Simulation summary

At the HSE06 + spin-orbit coupling level, holes in orthorhombic AgPtAsS2 (Cmc2_1, #36) shows a highest power factor over relaxation time (with a coefficient of at least 100 microvolt per K, 600 K) of 9.5 ×10¹⁰ W/(m K² s).
At the r2SCAN + spin-orbit coupling level, conduction-band electrons in trigonal InGeTaO6 (P-31c, #163) shows a highest power factor over relaxation time (300 K) of 8.3 ×10¹⁰ W/(m K² s), a highest power factor over relaxation time (600 K) of 26 ×10¹⁰ W/(m K² s) and a highest power factor over relaxation time (900 K) of 40 ×10¹⁰ W/(m K² s).